{"compound": "hexagonal magnesium zirconium titanium boride MgZrTiB₆", "space_group": "P6mm", "method": "DFT (r2SCAN)", "magnetic moment [μB per formula unit]": 0.00}
{"compound": "monoclinic Co₃SnP₄O₁₆", "space_group": "Pm", "method": "PBE+U", "remark": "other calculations of this phase find no net moment", "magnetic moment [μB per formula unit]": 3.00}
{"compound": "rhombohedral sodium nickel chloride NaNiCl₃", "space_group": "R3̄", "method": "DFT-PBEsol", "remark": "another spin order may be lower", "magnetic moment [μB/formula unit]": 2.0}
{"compound": "hexagonal ThIrIn intermetallic", "space_group": "P6̄2m", "method": "DFT (r2SCAN)", "magnetic moment [μB per formula unit]": 0.00}
{"compound": "Gd2Al3", "space_group": "R-3m", "method": "DFT (r2SCAN)", "total magnetic moment [μB per formula unit]": 0.00}
{"compound": "tetragonal VBAsO", "space_group": "P4/nmm", "method": "PBEsol+SOC", "remark": "other calculations of this phase find no net moment", "net magnetic moment [μB/formula unit]": 2.66}
{"compound": "hexagonal pentatitanium trisilicide (Ti₅Si₃)", "space_group": "P6₃/mcm", "method": "hybrid DFT (HSE06)", "net moment m per formula unit [μ_B]": 0.50}
{"compound": "triclinic Ba₂La₄Al₃Ti₂WO₁₈", "space_group": "P1", "method": "hybrid DFT (HSE06)", "remark": "the magnetic order is undecided", "magnetic moment per formula unit [μB]": 0.00}